Computed values

IrAs (P6_3/mmc, #194) by DFT-PBEsol => volume of the conventional unit cell (4 atoms) 65.56 Å³
Sr3Ga2As4 (C2/c, #15) by DFT-r2SCAN => volume of the conventional unit cell (36 atoms) 976.1 Å³
ScMg2Zn (Cmcm) by DFT-r2SCAN => volume of the conventional unit cell 318.2 Å³, number of atoms in the cell 16, volume per atom 19.89 Å³
W3V (Fm-3m, #225) by DFT-r2SCAN => volume of the conventional unit cell (Z = 4) 243.5 Å³
ordered Ba3AuI1.5Br0.5 (C2/m, #12) by r2SCAN+rVV10 => volume of the conventional unit cell 984.2 Å³, number of atoms in the cell 24
fcc silver by PET-OMat-S (machine-learned potential) => volume of the conventional unit cell (4 atoms) 71.46 Å³
Ge2BiSbTe5 (R3m, #160) by rev-vdW-DF2 => volume of the conventional unit cell (hexagonal axes) 843.6 Å³, number of formula units Z 3, volume per atom 31.24 Å³
Hf3TiC2S2 (P3m1, #156) by DFT-PBEsol => volume of the conventional unit cell 111.8 Å³, number of formula units Z 1
CoPd2NiGe4 (Pm) by SevenNet-0 (machine-learned potential) (remark: doubtful: it relaxed to a cell whose proportions differ from the given one's by over 8%) => volume of the conventional unit cell 119.9 Å³, number of atoms in the cell 8, volume per atom 14.99 Å³
Rb4IrS4 (C2/m, #12) by DFT-PBEsol (remark: not the ground state) => volume of the conventional unit cell (18 atoms) 559.1 Å³
iron (Fe) (Fm-3m, #225) by DFT-PBEsol => volume of the conventional unit cell (4 atoms) 39.53 Å³
DyFeO3 (Pnma) by PBE+D3 => volume of the conventional unit cell 224.0 Å³, number of formula units Z 4
Y2CSe (R-3m, #166) by DFT-HSE06 => volume of the conventional unit cell (hexagonal axes) 240.6 Å³, number of formula units Z 3
rock-salt zirconium carbide by DFT-r2SCAN => volume of the conventional unit cell 104.6 Å³, number of atoms in the cell 8, volume per atom 13.07 Å³
Sm2O3 (C2/m) by DFT-r2SCAN => volume of the conventional unit cell 450.0 Å³, number of formula units Z 6, volume per atom 15.00 Å³
MgLa2Al (Fm-3m) by DFT-HSE06 => volume of the conventional unit cell 466.2 Å³, number of formula units Z 4